First-principles data

At the DFT (r2SCAN) level, ZnPbSe2 [P63mc] shows a unit cell volume (8 atoms) of 239.1 Å³. At the DFT (PBEsol) level, B1 ZnS shows a unit cell volume (Z = 4) of 126.6 Å³. According to BEEF-vdW, RuTi2Ge2 [P4/mbm] has a unit cell volume (10 atoms) of 156.8 Å³. According to DFT-LDA, TaHfBa2O6 [P4/mmm] has a unit cell volume (Z = 1) of 136.2 Å³. At the r²SCAN+rVV10 level, BiGaO2S [P4mm] shows a unit cell volume of 80.09 Å³ and a number of formula units Z of 1. According to AM05, RuNi [P4/mmm] has a unit cell volume (2 atoms) of 23.61 Å³. At the BEEF-vdW level, TcLiCl6 [C2/m] shows a unit cell volume (Z = 2) of 410.4 Å³. According to DFT (PBEsol), AlNi2Ta2 [P4/mbm] has a unit cell volume of 142.5 Å³ and a number of formula units Z of 2. According to DFT-LDA, GeS [Cmcm] has a unit cell volume of 148.2 Å³ and a number of atoms in the cell of 8. According to r²SCAN+D3(BJ)-ATM, Zn3MgS4 [Pm] has a unit cell volume of 160.9 Å³ and a number of formula units Z of 1. At the DFT (PBE) level, MgZnS2 [R3m] shows a unit cell volume (hexagonal axes) of 258.8 Å³ and a number of formula units Z of 3. At the DFT (r2SCAN) level, Re2ScSiC [Cmcm] shows a unit cell volume of 297.2 Å³ and a number of atoms in the cell of 20. According to DFT (r2SCAN), Zr3MnCo2O [Fd-3m] has a unit cell volume of 1639 Å³, a number of atoms in the cell of 112 and a volume per atom of 14.63 Å³. According to DFT (PBEsol), NiFe2 [Immm] has a unit cell volume (6 atoms) of 66.05 Å³. According to rigid-ion Morse (force field), Gd2O3 [P-4m2] has a unit cell volume (5 atoms) of 88.31 Å³. According to r²SCAN+rVV10, Ca4O5H2 [P-3m1] has a unit cell volume of 133.2 Å³ and a number of atoms in the cell of 11. At the MACE-MPA-0 (machine-learned potential) level, wurtzite CdS [P63mc] shows a unit cell volume (Z = 2) of 105.3 Å³. At the rev-vdW-DF2 level, Ti3ZrS8 [R-3m] shows a unit cell volume (hexagonal axes) of 734.8 Å³ and a number of formula units Z of 3. At the DFT (r2SCAN) level, Y2La4Si3Se3 [C2/m] shows a unit cell volume (Z = 2) of 679.6 Å³. According to HSEsol, CuIr2Pt [P4/mmm] has a unit cell volume of 53.87 Å³ and a number of formula units Z of 1. At the DFT (PBEsol) level, VHf3O8 [P-4m2] shows a unit cell volume of 125.8 Å³ and a number of formula units Z of 1. According to DFT (PBEsol), Rh2CaMgGe2 [P4mm] has a unit cell volume (6 atoms) of 110.7 Å³ and a volume per atom of 18.44 Å³. According to r²SCAN+rVV10, BiSb [R-3m] has a unit cell volume (hexagonal axes) of 398.3 Å³ and a number of formula units Z of 6. At the DFT (r2SCAN) level, Ba2Sr2AsBiO [Imm2] shows a unit cell volume (Z = 2) of 460.8 Å³ and a volume per atom of 32.92 Å³. At the r²SCAN+rVV10 level, AlGaHgSiAs4 [I-4] shows a unit cell volume (16 atoms) of 369.8 Å³ and a volume per atom of 23.11 Å³. At the r²SCAN+rVV10 level, RhBaSb [P21/c] shows a unit cell volume of 335.9 Å³ and a number of atoms in the cell of 12. At the MACE-MPA-0 (machine-learned potential) level, Zn3CdS4 [P-43m] shows a unit cell volume (8 atoms) of 172.8 Å³. At the rVV10 level, ordered Sc0.5In0.5N [R-3m] shows a unit cell volume (hexagonal axes) of 149.3 Å³, a number of atoms in the cell of 12 and a volume per atom of 12.44 Å³. According to BEEF-vdW, ordered Mo0.25W0.75O3 [P1] has a unit cell volume (16 atoms) of 225.6 Å³. At the MACE-MPA-0 (machine-learned potential) level, alpha-AlNaO2 [R-3m] shows a unit cell volume (hexagonal axes) of 117.6 Å³, a number of atoms in the cell of 12 and a volume per atom of 9.802 Å³. According to DFT (r2SCAN), Pt4Ag2InGa [P4/mmm] has a unit cell volume of 258.3 Å³ and a number of atoms in the cell of 16. According to DFT (PBEsol), thortveitite (Sc2Si2O7) has a unit cell volume of 253.0 Å³ and a number of formula units Z of 2.